DFT results

hybrid DFT (HSE06) predicts that a (110)-oriented film of Cl6Cs2NaTi (around 11 Å in thickness) (remark: doubtful) has an electron affinity of 3.74 eV. r2SCAN+rVV10 gives the (100) surface of Ba2CuGe2O7 [P-421m] (8.5 Å film) a surface electron affinity of 3.28 eV. hybrid DFT (HSE06) gives the (10-1) surface plane of monoclinic BCuS2 [P2_1] (terminated by B over S, from the bulk band edges) a surface electron affinity of 4.38 eV. hybrid DFT (HSE06) predicts that the (20-1) surface plane of monoclinic GdKO3Pd [C2/m] (terminated by O over K, from the bulk band edges) has a surface electron affinity of 2.88 eV. r2SCAN+rVV10 gives the (20-1) surface plane of monoclinic AsSeTe [C2/m] (terminated by Se over Te, from the bulk band edges) a surface electron affinity of 4.29 eV. DFT (PBEsol) gives a (010)-oriented film of CdMgTe5Zn3 (thickness t ≈ 9 Å (ordered-cell indices), O substitution at the outermost Te sites) an electron affinity of 4.23 eV. hybrid DFT (HSE06) predicts that the (20-1) surface plane of monoclinic ClInS4Sb2 [C2/m] (terminated by Cl (out of Sb2Cl) over In, from the bulk band edges) has a surface electron affinity of 4.67 eV. r2SCAN+rVV10 gives the (001) surface of Ag2In2SeS3 [C2] (ending in Ag over Se, from the bulk band edges) a surface electron affinity of 4.97 eV. r2SCAN+rVV10 predicts that the (100) surface plane of cubic Au3Bi4La3 [I-43d] (terminated by LaAu over 2 Bi, from the bulk band edges) has a surface electron affinity of 3.62 eV. hybrid DFT (HSE06) gives the (100) surface plane of monoclinic GdH2NO5 [P2_1] (terminated by 2 O over H, from the bulk band edges) a surface electron affinity of 2.99 eV. DFT (r2SCAN) predicts that the (100) surface plane of tetragonal As4SiSnZn2 [I-42m] (11.4 Å thin film) has a surface electron affinity of 4.71 eV. mBEEF predicts that the (110) surface plane of tetragonal Br5CsRb4 [I4/mmm] (3.5 Å thin film) has a surface electron affinity of 1.35 eV. DFT (r2SCAN) predicts that the (100) surface plane of orthorhombic lanthanum disulphide (terminated by half a layer of S over half a layer of S, LaS, LaS and S, from the bulk band edges) has a surface electron affinity of 4.48 eV. hybrid DFT (HSE06) gives the (110) surface plane of monoclinic Fe2O9Sr3W [C2/m] (terminated by half a layer of Fe over O (out of SrO3), half a layer of Fe, SrO2 (out of SrO3), half a layer of Fe and SrO, from the bulk band edges) a surface electron affinity of 2.14 eV. HSEsol predicts that the (010) surface plane of monoclinic BiClO2Sr [P2_1/m] (8.4 Å thin film) has a surface electron affinity of 1.94 eV. r2SCAN+U gives the (10-10) surface plane of rhombohedral F6MnSr [R-3m] (terminated by F over 2 F and SrMn, from the bulk band edges) a surface electron affinity of 6.18 eV. DFT (r2SCAN) gives the (100) surface plane of monoclinic CsInP2Zn [C2/m] (13.3 Å thin film) a surface electron affinity of 2.75 eV. DFT (r2SCAN) gives the (101) surface of NaLuP2S6 [P-1] (ending in S over S and S, from the bulk band edges) a surface electron affinity of 3.35 eV. HISS predicts that the (110) surface plane of tetragonal AlInN4Sc2 [P4mm] (11.1 Å thin film) has a surface electron affinity of 2.30 eV. DFT (r2SCAN) gives the (100) surface plane of orthorhombic O9Pb3Ti2Zr [Pmm2] (terminated by Pb3O3 over ZrTi2O6, from the bulk band edges) a surface electron affinity of 2.47 eV. MS0 predicts that the (101) surface of Sr2Sb2Te [I4/mmm] (4.2 Å film) has a surface electron affinity of 2.85 eV. DFT (r2SCAN) gives the (130) surface plane of orthorhombic Ba4In6O13 [Iba2] (terminated by O over InO, O and Ba, from the bulk band edges) a surface electron affinity of 3.86 eV. hybrid DFT (HSE06) predicts that the (010) surface plane of monoclinic O6Pt2Sr3 [C2/c] (terminated by half a layer of Pt over PtO4, from the bulk band edges) has a surface electron affinity of 2.74 eV. hybrid DFT (HSE06) predicts that the (110) surface plane of orthorhombic Cd2O3Zn [Imm2] (terminated by half a layer of Cd over O, from the bulk band edges) has a surface electron affinity of 4.57 eV.